We ran DFT (r2SCAN) on Sc<sub>3</sub>Fe<sub>7</sub>Co<sub>2</sub> intermetallic in R-3m and found that its energy above the hull (EAH) is 73 meV/atom, its atomization energy per atom is 4.65 eV/atom, its DOS at the Fermi level is 0.50 per eV per atom, its band-structure Sommerfeld coefficient γ<sub>band</sub> is 14.0 mJ/(mol K²) and its D<sub>calc</sub> is 6.31 g/cm³. We ran PBEsol+DMFT on Rh<sub>3</sub>Sn intermetallic in Fmmm and found that its electronic specific-heat coefficient γ is 19.172 mJ/(mol K²). We ran DFT (r2SCAN) on La<sub>4</sub>RhAg intermetallic in C2/c and found that its energy above the hull (EAH) is 57 meV/atom, its atomization energy per atom is 4.36 eV/atom, its DOS at the Fermi level is 0.95 per eV per atom, its band-structure Sommerfeld coefficient γ<sub>band</sub> is 13.50 mJ/(mol K²) and its D<sub>calc</sub> is 7.07 g/cm³. When MgMnGa<sub>2</sub>O<sub>6</sub> (magnesium manganese gallium oxide) in R3 is calculated with r²SCAN+U, the heat capacity at 50 K and constant volume is 12 J/(mol K), the heat capacity at 100 K and constant volume is 53 J/(mol K), the heat capacity at 200 K and constant volume is 133 J/(mol K), the heat capacity at 298 K and constant volume is 180 J/(mol K), the heat capacity at 600 K and constant volume is 228 J/(mol K) and the heat capacity at 1000 K and constant volume is 241 J/(mol K). We ran DFT (r2SCAN) on zinc cyanamide (ZnCN<sub>2</sub>) in I-42d and found that its heat capacity at 50 K and constant volume is 13.2 J/(mol K), its heat capacity at 100 K and constant volume is 30.8 J/(mol K), its heat capacity at 200 K and constant volume is 53.6 J/(mol K), its heat capacity at 298 K and constant volume is 65.6 J/(mol K), its heat capacity at 600 K and constant volume is 82.8 J/(mol K) and its heat capacity at 1000 K and constant volume is 91.2 J/(mol K). We ran DFT (r2SCAN) on Sr3CuAg in C2/m and found that its energy above the hull (EAH) is 40 meV/atom, its atomization energy per atom is 2.54 eV/atom, its DOS at the Fermi level is 0.68 per eV per atom, its band-structure Sommerfeld coefficient γ<sub>band</sub> is 8.00 mJ/(mol K²) and its D<sub>calc</sub> is 3.98 g/cm³. We ran DFT (r2SCAN) on S-MgCuAl<sub>2</sub> and found that its energy above the hull (EAH) is 0.0 meV/atom, its atomization energy per atom is 3.39 eV/atom, its DOS at the Fermi level is 0.27 per eV per atom, its band-structure Sommerfeld coefficient γ<sub>band</sub> is 2.52 mJ/(mol K²) and its D<sub>calc</sub> is 3.63 g/cm³. We ran DFT (r2SCAN) on Y<sub>2</sub>IrPtAl<sub>4</sub> intermetallic in Amm2 and found that its energy above the hull (EAH) is 29 meV/atom, its atomization energy per atom is 5.43 eV/atom, its DOS at the Fermi level is 0.54 per eV per atom, its band-structure Sommerfeld coefficient γ<sub>band</sub> is 10.16 mJ/(mol K²), its D<sub>calc</sub> is 7.32 g/cm³ and its formation energy per atom including spin-orbit coupling is -1.002 eV/atom. When BaSrMgSi2O7 in P21 is calculated with DFT (r2SCAN), the phonon entropy S<sub>ph</sub>(50 K) is 18 J/(mol K), the phonon entropy S<sub>ph</sub>(100 K) is 64 J/(mol K), the phonon entropy S<sub>ph</sub>(200 K) is 154 J/(mol K), the phonon entropy S<sub>ph</sub>(298 K) is 229 J/(mol K), the phonon entropy S<sub>ph</sub>(600 K) is 398 J/(mol K) and the phonon entropy S<sub>ph</sub>(1000 K) is 540 J/(mol K). We ran PBEsol+DMFT on LaCoAl<sub>4</sub>Ge<sub>2</sub> (lanthanum cobalt aluminum germanide) in R-3m and found that its electronic specific-heat coefficient γ is 8.152 mJ/(mol K²). When Ti5Si in R32 (element: Ti) is calculated with a learned potential, harmonic, at constant volume, without any electrons' part, on a structure that the potential relaxed and DFT didn't, the harmonic heat capacity at 298 K by a learned potential is 134.4 J/(mol K). When Ni7Hg in Fm-3m is calculated with PBEsol+DMFT, the electronic specific-heat coefficient γ is 132.96 mJ/(mol K²). We ran DFT (r2SCAN) on YPdPtAl intermetallic in P-3m1 and found that its energy above the hull (EAH) is 26 meV/atom, its atomization energy per atom is 5.50 eV/atom, its DOS at the Fermi level is 0.51 per eV per atom, its band-structure Sommerfeld coefficient γ<sub>band</sub> is 4.80 mJ/(mol K²), its D<sub>calc</sub> is 9.27 g/cm³ and its formation energy per atom including spin-orbit coupling is -1.109 eV/atom. When Hf<sub>2</sub>GeAs in R-3m is calculated with DFT (r2SCAN), the energy above the hull (EAH) is 26 meV/atom, the atomization energy per atom is 5.77 eV/atom, the DOS at the Fermi level is 0.38 per eV per atom, the band-structure Sommerfeld coefficient γ<sub>band</sub> is 3.56 mJ/(mol K²), the D<sub>calc</sub> is 10.58 g/cm³ and the formation energy per atom including spin-orbit coupling is -0.901 eV/atom. We ran DFT (r2SCAN) on MgZn<sub>2</sub>S<sub>3</sub> (magnesium zinc sulfide) in Cmc2<sub>1</sub> and found that its heat capacity at 50 K and constant volume is 31.8 J/(mol K), its heat capacity at 100 K and constant volume is 72.6 J/(mol K), its heat capacity at 200 K and constant volume is 118.2 J/(mol K), its heat capacity at 298 K and constant volume is 133.8 J/(mol K), its heat capacity at 600 K and constant volume is 145.2 J/(mol K) and its heat capacity at 1000 K and constant volume is 148.2 J/(mol K). When the (0001) surface plane of RhCo<sub>3</sub> intermetallic in P6<sub>3</sub>/mmc (film thickness 6.1 Å) is calculated with PBEsol+DMFT, the electronic specific-heat coefficient γ is 81.52 mJ/(mol K²). Measurements on CMo2 (α-CMo2, orthorhombic, carbon ordered, Pbcn) find a Sommerfeld coefficient of 6.81 mJ/(mol K²). We ran PBEsol+DMFT on CMo2 in P-3m1 and found that its electronic specific-heat coefficient γ is 3.633 mJ/(mol K²). When YHf<sub>2</sub>Ir<sub>3</sub> intermetallic in P4/mmm is calculated with DFT (r2SCAN), the energy above the hull (EAH) is 16 meV/atom, the atomization energy per atom is 7.34 eV/atom, the DOS at the Fermi level is 0.68 per eV per atom, the band-structure Sommerfeld coefficient γ<sub>band</sub> is 9.60 mJ/(mol K²), the D<sub>calc</sub> is 15.43 g/cm³ and the formation energy per atom including spin-orbit coupling is -0.969 eV/atom. When Ca<sub>2</sub>Ni<sub>2</sub>O<sub>5</sub> (calcium nickel oxide) in P4/mmm (+1.2% biaxial strain parallel to (110)) is calculated with PBEsol+DMFT, the electronic specific-heat coefficient γ is 23.985 mJ/(mol K²). We ran DFT (r2SCAN) on Ra<sub>2</sub>CaRuO<sub>6</sub> (radium calcium ruthenium oxide) in Fm-3m and found that its energy above the hull (EAH) is 0.0 meV/atom, its atomization energy per atom is 5.21 eV/atom, its DOS at the Fermi level is 0.54 per eV per atom, its band-structure Sommerfeld coefficient γ<sub>band</sub> is 12.6 mJ/(mol K²), its D<sub>calc</sub> is 7.62 g/cm³ and its formation energy per atom including spin-orbit coupling is -2.378 eV/atom. We ran PBEsol+DMFT on W<sub>2</sub>MoVTe<sub>8</sub> (tungsten molybdenum vanadium telluride) in P3m1 (-0.75% biaxial strain parallel to (0001)) and found that its electronic specific-heat coefficient γ is 19.49 mJ/(mol K²). In the lab, Ba2SiO4 (Pnma) shows a heat capacity of 134.9 J/(mol K) (298 K). We ran r²SCAN, quasi-harmonic to first order, at constant pressure, with the electrons' part, if any on orthorhombic Ba2SiO4 in Pnma and found that its C<sub>P</sub> (r²SCAN, T = 300 K) is 137.2 J/(mol K). We ran r²SCAN+U on RbW3Cl9 in P-3 and found that its phonon entropy S<sub>ph</sub>(50 K) is 79 J/(mol K), its phonon entropy S<sub>ph</sub>(100 K) is 186 J/(mol K), its phonon entropy S<sub>ph</sub>(200 K) is 354 J/(mol K), its phonon entropy S<sub>ph</sub>(298 K) is 469 J/(mol K), its phonon entropy S<sub>ph</sub>(600 K) is 686 J/(mol K) and its phonon entropy S<sub>ph</sub>(1000 K) is 850 J/(mol K). When CaSc<sub>3</sub>Pd<sub>4</sub> intermetallic in P4/mmm is calculated with DFT (r2SCAN), the energy above the hull (EAH) is 0.0 meV/atom, the atomization energy per atom is 4.69 eV/atom, the DOS at the Fermi level is 0.55 per eV per atom, the band-structure Sommerfeld coefficient γ<sub>band</sub> is 10.32 mJ/(mol K²) and the D<sub>calc</sub> is 6.62 g/cm³.